Simulation summary

1. TlSbO₃ in P3̄1c, No. 163: vdW-DF3-opt2 density 6.94 g/cm³, energy above competing phases -84 meV/atom